When Sr2ZrO2Te2 in I4/mmm, no. 139 is calculated with hybrid DFT (HSE06), the conventional cell volume is 324.5 Å³ and the number of formula units Z is 2.

We ran optB88-vdW on YSc4N5 in I4/m, no. 87 and found that its unit cell volume is 243.3 Å³, its number of formula units Z is 2 and its volume per atom is 12.16 Å³.

We ran r2SCAN+U on CuFe2O4 in P4_122, no. 91 and found that its volume of the unit cell is 295.7 Å³ and its number of atoms in the cell is 28.

We ran PET-OMAD-S (machine-learned potential) on SrVNO2 in Ima2, no. 46 (remark: doubtful: it relaxed to a cell whose proportions differ from the given one's by over 8%) and found that its volume of the conventional unit cell is 222.8 Å³ and its number of formula units Z is 4.

We ran GAM on InGaBi2 in I-42d and found that its unit-cell volume is 640.9 Å³, its number of formula units Z is 4 and its volume per atom is 40.05 Å³.

When Sc2InAlN4 in P4/mmm is calculated with DFT (PBEsol), the volume of the conventional unit cell is 87.65 Å³ and the number of formula units Z is 1.

We ran optB86b-vdW on BHF2 in P3_121, no. 152 and found that its volume of the unit cell (Z = 3) is 153.4 Å³.

When Sn2GeSiO8 in I-4, no. 82 is calculated with DFT (PBEsol), the cell volume is 242.1 Å³ and the number of atoms in the cell is 24.

When Sr3Ni6Sb4As2 in Immm, no. 71 is calculated with DFT (r2SCAN), the unit-cell volume (Z = 2) is 600.0 Å³.

When Li10Zn21Ga6TeO38 in P3 is calculated with DFT (r2SCAN), the unit-cell volume (Z = 1) is 866.4 Å³ and the volume per atom is 11.40 Å³.

When AgAu in P4/mmm, no. 123 is calculated with DFT (r2SCAN), the unit cell volume (Z = 1) is 34.66 Å³.

When Bi15MoAs8S12 in P3m1, no. 156 is calculated with r2SCAN+rVV10, the unit-cell volume (36 atoms) is 928.4 Å³.

We ran DFT (r2SCAN) on Y15TiSe16S16 in C2, no. 5 and found that its volume of the unit cell (96 atoms) is 2267 Å³.

We ran DFT (r2SCAN) on KCa2LaF8 in I4/mmm, no. 139 and found that its cell volume is 361.7 Å³ and its number of formula units Z is 2.

We ran DFT (PBEsol) on La6Ru6Zn2Cd in Immm and found that its conventional cell volume is 637.1 Å³ and its number of formula units Z is 2.

When LiHSe in Ama2, no. 40 is calculated with hybrid DFT (HSE06), the unit-cell volume (12 atoms) is 221.0 Å³.

We ran DFT (r2SCAN) on Co5Al3 in Im-3m, no. 229 and found that its unit cell volume (Z = 2) is 182.7 Å³.

We ran SCAN on TiGeO4 in Cmmm, no. 65 and found that its cell volume is 119.4 Å³, its number of formula units Z is 2 and its volume per atom is 9.947 Å³.

When VMoO5F in P-1, no. 2 is calculated with r2SCAN+U, the cell volume is 407.7 Å³, the number of formula units Z is 4 and the volume per atom is 12.74 Å³.

When Ca2Ir3As4 in P4mm, no. 99 is calculated with mBEEF, the unit cell volume (9 atoms) is 169.4 Å³ and the volume per atom is 18.82 Å³.

We ran DFT (r2SCAN) on La3PdAl3Ge2 in P-62m, no. 189 and found that its volume of the conventional unit cell is 205.7 Å³, its number of atoms in the cell is 9 and its volume per atom is 22.85 Å³.

We ran r2SCAN+rVV10 on Pb4At7I in Cm, no. 8 and found that its unit-cell volume is 1063 Å³ and its number of formula units Z is 2.

We ran DFT (r2SCAN) on Cs2CuAuH6 in I4/mmm, no. 139 and found that its volume of the unit cell is 358.2 Å³, its number of atoms in the cell is 20 and its volume per atom is 17.91 Å³.

When MgNa2SiSe4 in Fmm2 is calculated with DFT (PBEsol), the unit cell volume is 872.5 Å³, the number of formula units Z is 4 and the volume per atom is 27.26 Å³.